DFT results

r2SCAN gives cubic AuGa$_{4}$ (space group Im$\bar{3}$m) a unit cell volume of 215.6 Å³ and a number of atoms in the cell of 10. MACE-MPA-0 (machine-learned potential) predicts that tetragonal Ba$_{2}$RuTaO$_{6}$ (space group P4/mmm) has a cell volume V of 140.2 Å³, a number of formula units Z of 1 and a volume per atom of 14.02 Å³.